Computed values

Formula	Symmetry	Theory	Cell volume [Å³]	Number of atoms in the cell
Ti₂Ru₂NiCuAl₂	P4̄m2, No. 115	optB86b-vdW	108.2	8